Calculated properties

Q: What does SevenNet-0 (machine-learned potential) give for BeHg3STe3 (R3m)?
A: The unit cell volume (hexagonal axes, Z = 3) is 727.1 Å³.

Task: estimate the SevenNet-l3i5 (machine-learned potential) result for perovskite KYbF3.
Answer: unit cell volume (Z = 1) 86.05 Å³ and volume per atom 17.21 Å³